DFT results

trigonal C5Si3 (No. 156)
functional: GGA-PBEsol
cell volume V: 72.50 Å³
number of atoms in the cell: 8
volume per atom: 9.063 Å³

Mg3ZnO4 (R-3m)
functional: GGA-PBEsol
cell volume (hexagonal axes): 452.9 Å³
number of atoms in the cell: 48
volume per atom: 9.436 Å³

tetragonal MgAs2 (No. 98)
functional: GGA-PBEsol
unit cell volume (Z = 4): 284.0 Å³
volume per atom: 23.67 Å³

monoclinic TaNO (No. 12)
functional: PET-MAD-S 1.6+D3(BJ) (machine-learned potential)
unit cell volume (24 atoms): 320.0 Å³
volume per atom: 13.34 Å³

tetragonal FeIr4Ni4 (No. 139)
functional: GGA-PBEsol
unit cell volume: 220.6 Å³
number of atoms in the cell: 18

monoclinic SnPbGe4 (No. 8)
functional: HSE06 hybrid DFT
unit-cell volume: 330.3 Å³
number of formula units Z: 2

orthorhombic SrSn3Te3Se (No. 38)
functional: PET-OMAD-S (machine-learned potential)
volume of the conventional unit cell (16 atoms): 501.0 Å³

W2S3Se (Pmm2)
functional: PBE+D3(BJ)
unit cell volume (12 atoms): 216.5 Å³
volume per atom: 18.04 Å³

monoclinic HfZr2VN4 (No. 8)
functional: GGA-PBEsol
unit cell volume: 174.6 Å³
number of atoms in the cell: 16

orthorhombic VAu2 (No. 63)
functional: MS2
volume of the conventional unit cell: 194.3 Å³
number of formula units Z: 4

rhombohedral InGa3AlAs5 (No. 160)
functional: GFN1-xTB (tight binding)
cell volume (hexagonal axes): 712.8 Å³
number of formula units Z: 3

Pt2SiGe (Pmc21)
functional: OFR2
unit cell volume: 125.2 Å³
number of formula units Z: 2
volume per atom: 15.65 Å³

tetragonal KNa2VO4 (No. 121)
functional: PET-MAD-S 1.6 (machine-learned potential)
volume of the conventional unit cell (Z = 2): 238.0 Å³

orthorhombic Ti3TaSi4 (No. 47)
functional: GGA-PBE
volume of the conventional unit cell (Z = 1): 120.8 Å³

Kr (Fm-3m)
functional: DFT-LDA
volume of the conventional unit cell (4 atoms): 150.9 Å³

PuNi3-type YIr3
functional: r2SCAN meta-GGA
cell volume V (hexagonal axes, 36 atoms): 631.4 Å³